First-principles data

| Formula | Space group | Functional | Result |
|---|---|---|---|
| YSc2N3 | No. 11 | r²SCAN | volume of the conventional unit cell 149.8 Å³; number of atoms in the cell 12 |
| BaCuIn3 | No. 107 | r²SCAN+rVV10 | volume of the conventional unit cell (10 atoms) 258.9 Å³; volume per atom 25.89 Å³ |
| KHgF3 | No. 221 | vdW-DF3-opt2 | volume of the conventional unit cell (5 atoms) 93.69 Å³ |
| Pr3Ga3Ge2O10S3 | No. 190 | GGA-PBEsol | volume of the conventional unit cell 644.7 Å³; number of atoms in the cell 42 |